compound & symmetry & theory & result \\
\hline
aluminium & Fm-3m & PET-OMAD-S (machine-learned potential) & cell volume 64.72 Å³; number of atoms in the cell 4; volume per atom 16.18 Å³ \\
SnGe7SSe5Te2 & Pm & rev-vdW-DF2 & cell volume (16 atoms) 397.1 Å³; volume per atom 24.82 Å³ \\
cadmium metastannate & C2/m & DFT (PBE) & cell volume (20 atoms) 297.3 Å³ \\
Ta3NbP4 & C2 & DFT (PBEsol) & cell volume 247.6 Å³; number of formula units Z 2 \\